Calculated properties

SCAN predicts that Mg3Cd3SSe5 (space group P3m1) has a calculated lowest direct bandgap of 1.514 eV.
r2SCAN gives the barium iridium gold germanide Ba2IrAuGe (space group P4/nmm) an Im ε_inter at ħω = 3 eV of 7.8 and an Im ε_inter at ħω = 5 eV of 6.9.
r²SCAN + spin-orbit coupling gives intermetallic TaNb14Fe (space group P4/mmm) a local orbital moment on Ta for spin quantisation along the c axis of -0.001 μB and a μ_orb of Ta (spins ∥ a) of -0.004 μB.
mBEEF predicts that the palladium nickel selenide PdNi5Se8 (space group F-43m) has a calculated Eg of 0.00 eV.
r2SCAN gives the potassium lead mercury fluoride K2PbHgF8 (space group P2/m) a valence-band separation Ev1 − Ev2 of 0.52 eV.
HSE06 gives the barium manganese niobium oxide Ba2MnNbO6 (space group I4/mmm) a calculated min. direct gap of 2.81 eV.
r2SCAN predicts that La3Si6N11 (space group P4bm) (remark: signs depend on the cell's orientation) has a lattice contribution to the linear electro-optic coefficient r33 of -2.43 pm/V, a lattice contribution to the linear electro-optic coefficient r13 of -1.44 pm/V and a lattice contribution to the linear electro-optic coefficient r51 of -0.21 pm/V.
r2SCAN predicts that intermetallic MgAg8Sn2(110) surface (space group C2/m) (11.8 Å film) has an average DOS within approximately ±0.2 eV of the Fermi level of 0.328 states/eV per atom.
r2SCAN gives Cs2CuAl3F12 (space group R-3m) a formation energy of -3.42 eV/atom.
r²SCAN+rVV10 predicts that C13H20Br2N4Ni (space group P-1) has a hole eff. mass (6° from [1−10]) of 6.2 m_e, a hole eff. mass (9° from [110]) of 34 m_e and a mh at 9° to the (001) plane normal of 49 m_e.
r2SCAN gives intermetallic Sc2Zr3Ni2 (space group C2/m) an optical absorption per unit volume of a small spherical particle in water between 400 and 700 nm of 16 μm²/μm³ and an optical absorption per unit volume of a small spherical particle in water between 700 and 1350 nm of 4.6 μm²/μm³.
HSE06 + spin-orbit coupling gives electrons in SrLa2WO7 (space group P21/c) (remark: The electrons are so heavy that they may hop rather than move in bands, which the calculation assumes) a maximum PF/τ at 300 K of 7.0 ×10¹⁰ W/(m K² s), a maximum PF/τ at 600 K of 9.5 ×10¹⁰ W/(m K² s) and a maximum PF/τ at 900 K of 9.6 ×10¹⁰ W/(m K² s).